Calculated properties

crystal, symmetry, theory, result
DyWO4, Cmmm, HSE, unit cell volume 156.8 Å³; number of atoms in the cell 12; volume per atom 13.07 Å³
NaLiPtF6, P-31c, r²SCAN, unit cell volume 218.9 Å³; number of atoms in the cell 18
AlGa2BN4, P-42m, DFT-LDA, unit cell volume (8 atoms) 74.68 Å³
AuLi2P, Cmcm, PBE+D3, unit cell volume (Z = 4) 252.9 Å³
orthorhombic BeSiN2, Pna21, HSE, unit cell volume (16 atoms) 132.5 Å³
orthorhombic perovskite HfSrO3, Pnma, GGA-PBE, unit cell volume (20 atoms) 279.0 Å³
Cs2LiTl2Cl5, I-4m2, r2SCAN+rVV10, unit cell volume 569.6 Å³; number of formula units Z 2
InSbO4, Cmcm, MS-PBEl, unit cell volume 363.1 Å³; number of atoms in the cell 24; volume per atom 15.13 Å³
In2Ra2O5, Ima2, r²SCAN, unit cell volume 640.4 Å³; number of formula units Z 4
Ta2AlScO8, P2/m, r²SCAN, unit cell volume (Z = 1) 132.9 Å³
MoCoAgCu, F-43m, GGA-PBEsol, unit cell volume (16 atoms) 211.8 Å³; volume per atom 13.24 Å³
InZnAgTe3, I-42d, r²SCAN, unit cell volume (Z = 8) 1543 Å³